Calculated properties

1. C16 Zr₂Ni: PBE0 (remark: from a calculation that gave no moduli) elastic constant C11 156 GPa, elastic constant C12 167 GPa, elastic constant C13 77.6 GPa, elastic constant C33 163 GPa, elastic constant C44 18.5 GPa, elastic constant C66 4.8 GPa; vs lab value: C11 154.77 GPa (single crystal, 293 K), C12 128.2 GPa (single crystal, 293 K), C13 85.7 GPa (single crystal, 293 K), C33 147 GPa (CuAl2 (C16) type), C44 24 GPa (CuAl2 (C16) type), C66 9.66 GPa (single crystal, 293 K)